DFT results

compound & space group & case & method & result \\
\hline
RbZnAuSe$_2$ & Cmme, #67 & - & r2SCAN+rVV10 shifted to the HSE06 gap & refractive index n along [100] at λ = 589 nm 2.69; RI at 589 nm (along b) 2.42; c-axis refractive index at 589 nm 2.62 \\
hexagonal Pd2Ge & P-62m & Ag substituting for Pd (11-fold site), 16.7% Ag & r²SCAN & a 6.842 Å; cell parameter along the c axis 3.400 Å; avg. dopant–NN distance (11 neighbors) 2.824 Å; ΔV/V (per-atom volumes) 2.111 % \\